MnNbI₆ in P-31m, #162 | r2SCAN+U+rVV10 | unit-cell volume (Z = 1): 294.5 Å³
InGaAlAs₃ in P3m1, #156 | PET-OMat-S (machine-learned potential) | unit-cell volume (6 atoms): 153.6 Å³ | volume per atom: 25.60 Å³
ZnGa₄ in Ccce, #68 | r²SCAN (remark: doubtful) | unit-cell volume (Z = 4): 369.2 Å³
LiMnC2O6 in R-3 | PBE+U | unit-cell volume (hexagonal axes): 298.5 Å³ | number of formula units Z: 3 | volume per atom: 9.950 Å³
Ga₄Se₃S in P3m1, #156 | SevenNet-0+D3(BJ) (machine-learned potential) | unit-cell volume: 192.0 Å³ | number of atoms in the cell: 8
Zr₂HgAl in I4/mmm, #139 | PET-OMat-S (machine-learned potential) | unit-cell volume (8 atoms): 162.9 Å³
SrNi₂Si₂ in I4/mmm, #139 | HSE03 | unit-cell volume: 167.0 Å³ | number of atoms in the cell: 10
BaZnF4 in Cmc21 | r2SCAN0 | unit-cell volume: 351.6 Å³ | number of formula units Z: 4
Sc3GaAlN5 in I4mm | PBEsol | unit-cell volume: 208.3 Å³ | number of formula units Z: 2 | volume per atom: 10.41 Å³
Ge₂Bi₂S₅ in R3m, #160 | r2SCAN+rVV10 | unit-cell volume (hexagonal axes): 646.3 Å³ | number of formula units Z: 3
Sn4PtS10 in C2/m | rev-vdW-DF2 | unit-cell volume (30 atoms): 666.5 Å³
NaPdTe in P4/nmm, #129 | r²SCAN | unit-cell volume (6 atoms): 139.1 Å³
VNbO₄ in P-4m2, #115 | PBE | unit-cell volume: 61.58 Å³ | number of formula units Z: 1
ScZrGe in I4/mmm, #139 | r²SCAN | unit-cell volume: 246.7 Å³ | number of atoms in the cell: 12
Re2ZnAl2Si in P4mm | r²SCAN | unit-cell volume (Z = 1): 83.64 Å³
Ni₅Ir₄Ga₄ in I4/m, #87 | r²SCAN | unit-cell volume (26 atoms): 329.7 Å³ | volume per atom: 12.68 Å³
Sc₄Mg₃Cu in P4/mmm, #123 | vdW-DF-cx | unit-cell volume (8 atoms): 171.8 Å³ | volume per atom: 21.47 Å³
Sr₂K₂NiO₂S₂ in I4/mmm, #139 | MACE-MPA-0 (machine-learned potential) | unit-cell volume: 380.4 Å³ | number of formula units Z: 2
Bi₂Mg₄O₉ in P-3c1, #165 | r²SCAN | unit-cell volume: 344.4 Å³ | number of formula units Z: 2
LiYO₂ in Pnma, #62 | PBEsol | unit-cell volume: 195.0 Å³ | number of atoms in the cell: 16
KU₂O₆ in I4/mmm, #139 | r2SCAN+U | unit-cell volume (36 atoms): 605.9 Å³
Fr4CuBr3 in Cmmm | PET-MAD-S 1.6+D3(BJ) (machine-learned potential) (remark: doubtful: it relaxed to a cell whose proportions differ from the given one's by over 8%) | unit-cell volume: 761.3 Å³ | number of formula units Z: 2 | volume per atom: 47.58 Å³
Y₂TaNbSe₈ in C2, #5 | HSE06 | unit-cell volume: 593.5 Å³ | number of formula units Z: 2
AlGaSb2 in P3m1 | SCAN | unit-cell volume (4 atoms): 116.1 Å³ | volume per atom: 29.02 Å³